## Sn3Rh3Zr3Li2Na in Imm2, orthorhombic
HISS results
remark: without LO-TO splitting
ω_max(Γ): 410 cm-1

## TiCrCuS4 in P2, monoclinic
DFT-r2SCAN results
occupation n_3d per Cu atom: 9.7
band center ε_3d − E_VBM of occupied Cu states: -2.21 eV
occupation n_3d per Cr atom: 4.8
band center ε_3d − E_VBM of occupied Cr states: -2.66 eV
occupation n_3d per Ti atom: 2.6
band center ε_3d − E_VBM of occupied Ti states: -3.50 eV

## Li7CuSi2 in Pnma
DFT-r2SCAN results
theoretical energy gap: 0.00 eV

## lead barysilite (Pb3Si2O7)
DFT-r2SCAN results
Vzz(Si): 2.10 ×10²¹ V/m²
η of the EFG at Si: 0.76

## Fr2CuCl5 in P4/mmm, +0.75% biaxial strain in the (001) plane
DFT-PBEsol results
electronic density of states near the Fermi level (within about 0.2 eV): 0.508 states/eV per atom
spin polarization around the Fermi energy: 46.88 %
energy difference ΔE with respect to the unstrained lattice: 0.050 meV atom⁻¹
average in-plane stress (tensile positive): 0.102 GPa

## P-3m1 La2O2S(01-11) on I4/mmm Th2N2Te(102)
r²SCAN+rVV10 results
ideal work of separation (W_sep): 0.831 J m-2
shortest interatomic distance across the interface: 2.43 Å
interface dipole potential: -0.484 eV

## Cu3SbTe4 in P-43m, cubic
SevenNet-0 (machine-learned potential) results
mean atomic volume: 29.1 Å^3/atom

## C4H5NO2S2 in P212121, orthorhombic
r²SCAN+rVV10 shifted to the HSE06 gap results
optical absorption edge at 1 μm⁻¹ (direct transitions only): 4.15 eV
theoretical absorption edge offset above Eg: 0.17 eV
optical absorption edge at 10 μm⁻¹ (direct transitions only): 4.30 eV
589 nm absorption coefficient due to k-conserving transitions: 0.00 per μm
η_max of an ideal 0.5 μm thick solar cell (direct transitions only): 0.0 %